DFT results

* MgHf2Co3 (P4/mmm): r2SCAN (remark: metallic, and in good metals electrons carry most of the heat) B/G ratio 1.58, longitudinal speed of sound 4.54 km s⁻¹, shear sound velocity 2.66 km s⁻¹, average sound velocity 2.95 km s⁻¹, Debye characteristic temperature 353 K, κ_min 0.89 W m⁻¹ K⁻¹